Formula  Space group  Method  Remark  Result
ε-gallium(II) selenide  -  vdW-DF-cx  -  conventional cell volume (Z = 4) 195.7 Å³
LaAl2N3  Cmc21  DFT-PBEsol  -  unit cell volume 314.2 Å³; number of formula units Z 4; volume per atom 13.09 Å³
BaCaZn2Si2  P-3m1  HSEsol  -  cell volume V 139.5 Å³; number of formula units Z 1
sodium cadmium fluoride NaCdF3  Pnma, no. 62  DFT-r2SCAN  -  volume of the unit cell 277.8 Å³; number of atoms in the cell 20
Ba2(BO3)(NO3)  Pmn21, no. 31  DFT-r2SCAN  -  volume of the conventional unit cell 311.6 Å³; number of atoms in the cell 20
hafnium titanium vanadium sulfide HfTiV2S8  Cmm2, no. 35  AM05  doubtful  unit cell volume 449.0 Å³; number of formula units Z 2
copper scandium oxide Cu3ScO6  C2/c, no. 15  DFT-r2SCAN  -  unit cell volume 833.6 Å³; number of formula units Z 8
TlAuGeTe3  Cmcm, no. 63  DFT-r2SCAN  -  unit cell volume (24 atoms) 680.4 Å³
intermetallic ScNi4Cu  F-43m, no. 216  MACE-MPA-0 (machine-learned potential)  -  unit cell volume (24 atoms) 305.4 Å³
niobium titanium vanadium oxide Nb2TiVO8  Imm2, no. 44  DFT-r2SCAN  -  unit cell volume (Z = 2) 267.5 Å³
CaMg5GaSn  C2/c  DFT (LDA)  -  cell volume 754.7 Å³; number of atoms in the cell 32; volume per atom 23.59 Å³
MgBO2F  Cmc21, no. 36  DFT-r2SCAN  -  cell volume 214.6 Å³; number of formula units Z 4; volume per atom 10.73 Å³
Sr3MgCdSb2Te2  P3m1, no. 156  r2SCAN+rVV10  -  unit cell volume 301.0 Å³; number of formula units Z 1; volume per atom 33.44 Å³
intermetallic Ni2CuSn  Pmmm, no. 47  DFT-HSE06  -  cell volume (16 atoms) 209.0 Å³
TmBi2O4I  P4/mmm  r2SCAN+D4  -  cell volume (8 atoms) 143.6 Å³
intermetallic Ca4CoNi3Ga8  Cm, no. 8  DFT-PBEsol  -  cell volume V (32 atoms) 559.6 Å³; volume per atom 17.49 Å³
ilmenite-type manganese metagermanate  -  PBE+U  -  unit cell volume (hexagonal axes) 328.5 Å³; number of atoms in the cell 30
titanium vanadium carbide TiVC2  P4/mmm, no. 123  DFT-PBE  -  unit cell volume (4 atoms) 38.05 Å³; volume per atom 9.513 Å³
lithia (Li2O)  P42/mnm, no. 136  DFT (LDA)  -  unit cell volume (Z = 2) 55.59 Å³; volume per atom 9.265 Å³
intermetallic MoPtAu  Cmmm, no. 65  r2SCAN+SOC  -  unit cell volume (Z = 4) 190.5 Å³
K2Ti4O9  C2/m  r2SCAN+U  -  cell volume V (Z = 4) 801.6 Å³
In8SbPAs6  Cm, no. 8  optB88-vdW  -  cell volume V 973.0 Å³; number of atoms in the cell 32; volume per atom 30.41 Å³
TiWN4H2  Pm, no. 6  r2SCAN+rVV10  -  volume of the conventional unit cell 79.44 Å³; number of formula units Z 1
cesium cadmium plutonium sulfide CsCdPuS3  Cmcm, no. 63  r2SCAN+rVV10  -  unit cell volume (Z = 4) 699.1 Å³
cerium copper silicide CeCu6Si2  P4/mmm, no. 123  DFT-r2SCAN  -  cell volume 128.2 Å³; number of formula units Z 1
Bi4PoTe4Se  R3m, no. 160  rev-vdW-DF2  -  cell volume V (hexagonal axes) 1025 Å³; number of formula units Z 3; volume per atom 34.18 Å³
AlB2-type niobium diboride  -  WC  -  unit cell volume (3 atoms) 27.36 Å³
intermetallic BaAu2In2  I4/mmm, no. 139  r2SCAN+SOC  -  unit cell volume 259.9 Å³; number of atoms in the cell 10; volume per atom 25.99 Å³
Ag2BeGeTe4  I-4, no. 82  r2SCAN+rVV10  -  cell volume (Z = 2) 451.4 Å³
barium hafnium oxide Ba7Hf2O11  I4/mmm, no. 139  DFT-r2SCAN  -  volume of the conventional unit cell 734.4 Å³; number of atoms in the cell 40
LiNi2  Fd-3m  SevenNet-0 (machine-learned potential)  -  unit cell volume (24 atoms) 286.0 Å³
lithium aluminum gallium oxide Li3AlGa2O6  C2/m, no. 12  MACE-MPA-0 (machine-learned potential)  -  volume of the conventional unit cell 212.0 Å³; number of atoms in the cell 24